[HSE] ScRhZn3Cd (R3m, #160): effective mass of electrons = 0.78 m0
[HSE06 + SOC] SrInAlTe4 (P4/nbm, #125), conduction electrons: peak thermoelectric power factor per relaxation time at 300 K = 4.8 ×10¹⁰ W/(m K² s), peak thermoelectric power factor per relaxation time at 600 K = 17 ×10¹⁰ W/(m K² s), peak thermoelectric power factor per relaxation time at 900 K = 30 ×10¹⁰ W/(m K² s)
[r²SCAN] YMg9Ag3 (C2/m, #12): C46 = -0.9 GPa
[r²SCAN] NiCuZnGa (P4mm, #99): CIELAB lightness L* = 73, color coordinate a* = 7, CIE 1976 b* coordinate = 1, C* (CIELAB color) = 7
[RPA+ on r2SCAN's orbitals] gallium(III) phosphide, migration of the Mn interstitial, net charge 0, unpaired electrons: 3: 3D migration barrier = 0.61 eV
[HSE] CoScTe (F-43m, #216): theoretical Eg^dir = 1.71 eV
[HSE] brookite titania: theoretical energy gap = 3.79 eV [expt.: band gap = 3.2 eV (brookite)]
[r²SCAN] Na2PuAlH8 (P2/m): Pu spin moment magnitude (with SOC) = 4.14 Bohr magnetons
[LAK] barium tungstate (I4_1/amd, #141): cell volume per atom = 19.5 A^3/atom
[rVV10] InGaAl4Te6 (Cm): formation enthalpy = -0.35 eV atom⁻¹
[r2SCAN+U] TiInO3 (P-1, #2), randomly substituted solid solution: enthalpy of mixing = 27.0 meV/atom, mixing enthalpy interaction parameter = 0.270 eV per shared site, crystal density = 5.92 g/cc, departure of the cell volume from Vegard's law (positive if larger) = 0.4 %
[r2SCAN + SOC] AgCuIn2Se4 (I-42m, #121), conduction electrons (remark: The undoped crystal's own electrons and holes change the coefficient by 10 μV/K or more up to 10¹⁸ per cm³ at 300 K, up to 10¹⁹ at 600 K and up to 10¹⁹ at 900 K, and the second set's often at heavier doping and lower temperature too. Those values hang on the gap, and on giving electrons and holes the same relaxation time. r2SCAN usually makes a gap too narrow. HSE06 gives these bands a gap of 0.59 eV): thermopower at 300 K for a doping level of 1e+18 cm⁻³ = -86 μV/K, thermopower at 300 K for a doping level of 1e+19 cm⁻³ = -50 μV/K